DFT results

Mg14CrSn [Amm2] was studied in r2SCAN, where its DOS at E_F with SOC equals 0.39 per eV per atom.